Calculated properties

Compound; Space group; Functional; As-site bond length averaged over the 6 nearest neighbours [Å]
ScAsRu2O6; C2/m; r2SCAN; 2.543